Simulation summary

With r2SCAN, we obtain for SrCaAl4O8 (Imm2) a net magnetic moment of 0.00 μB/atom.
With r2SCAN+U, we obtain for TlNiTcF6 (Imma, no. 74) a net magnetic moment of 0.00 μB/atom.
Calculations on Mn2FeAl2 (I4/mmm, no. 139) with r2SCAN yield a net magnetic moment of 0.00 μB/atom.
With r2SCAN, we obtain for Co3Rh (Pmm2, no. 25) a net magnetic moment of 1.65 μB/atom.
Calculations on CuBS2 (Pmc2_1, no. 26) with r2SCAN+rVV10 yield a net magnetic moment of 0.00 μB/atom.
Calculations on Pt2As (I4/mmm, no. 139) with r2SCAN yield a net magnetic moment of 0.00 μB/atom.
Calculations on hexagonal silver nickelate (P6_3/mmc, no. 194) with r2SCAN+U yield a net magnetic moment of 0.25 μB/atom.
Calculations on Co2PdNb4Se12 (C2/m, no. 12) with r2SCAN+rVV10 yield a net magnetic moment of 0.00 μB/atom.
With r2SCAN, we obtain for Sr3VO6 (Cmc21) a net magnetic moment of 0.00 μB/atom.
Calculations on Li2HgRhF8 (Cmmm, no. 65) with r2SCAN yield a net magnetic moment of 0.00 μB/atom.
With HSE06, we obtain for Mn3Hg3S4Te2 (P3m1) (on the lattice of Zn3Hg3S4Te2) a net magnetic moment of 1.25 μB/atom.
Calculations on CoS (P4/nmm) with r2SCAN yield a net magnetic moment of 0.27 μB/atom.
Calculations on Ca2IrN2 (I4/mmm, no. 139) with r2SCAN yield a net magnetic moment of 0.00 μB/atom.
With r2SCAN, we obtain for Pd5AgP (P4/mmm, no. 123) a net magnetic moment of 0.00 μB/atom.
Calculations on CsLaCuO3 (C2/m, no. 12) with r2SCAN+U yield a net magnetic moment of 0.00 μB/atom.
With r2SCAN+U, we obtain for KFePt2O6 (P-31m, no. 162) (remark: the magnetic order is undecided) a net magnetic moment of 0.50 μB/atom.
Calculations on MnCu14Al (P4/mmm, no. 123) with PBEsol+SOC yield a net magnetic moment of 0.26 μB/atom.
With r2SCAN+U, we obtain for Cs2LiCeF6 (Fm-3m, no. 225) (remark: the magnetic order is undecided) a net magnetic moment of 0.10 μB/atom.
Calculations on indium(III) telluride (In2Te3) (P6_3mc, no. 186) with optB86b-vdW yield a net magnetic moment of 0.00 μB/atom.
With HSE06, we obtain for Tm4N3Se (R-3m) (remark: 4f moments left out) a net magnetic moment of 0.00 μB/atom.
With r2SCAN, we obtain for beta-K2SO4-type barium orthosilicate a net magnetic moment of 0.00 μB/atom.
With r2SCAN+rVV10, we obtain for K2U2PuTe6 (C2/m) a net magnetic moment of 0.91 μB/atom.
With r2SCAN, we obtain for ScMnCoP2 (I-4m2, no. 119) a net magnetic moment of 0.00 μB/atom.
With r2SCAN+U+rVV10, we obtain for PbCuMn2Cl8 (Cmmm, no. 65) a net magnetic moment of 0.00 μB/atom.